Computed values

| formula | symmetry | functional | result |
|---|---|---|---|
| La<sub>2</sub>Pd<sub>5</sub>Ge | I4mm | DFT (r2SCAN) | energy above the convex hull 88 meV/atom; cohesion energy 4.83 eV per atom; DOS at the Fermi level 0.14 per eV per atom; bare linear specific-heat coefficient γ<sub>b</sub> 2.56 mJ/(mol K²); crystallographic density D<sub>x</sub> 9.03 g cm⁻³ |
| LaNiC<sub>2</sub> | Amm2 | DFT (r2SCAN) | minimum optical phonon frequency ω<sub>min</sub> at the Γ point (imaginary modes negative) 149.1 cm^-1; mean linear expansion coefficient α at 300 K 7.635 ppm/K; mean Gruneisen parameter ⟨γ⟩ (300 K) 1.325; C<sub>p</sub>(300 K) 80.00 J/(mol K); S_298.15 90.88 J/(mol K) |
| RuCo<sub>2</sub>Cu | I-4m2 | PBEsol+DMFT | electronic specific-heat coefficient γ 38.756 mJ/(mol K²) |
| SrNi<sub>2</sub>Al<sub>9</sub> | P6/mmm | PBEsol+DMFT | electronic specific-heat coefficient γ 9.60 mJ/(mol K²) |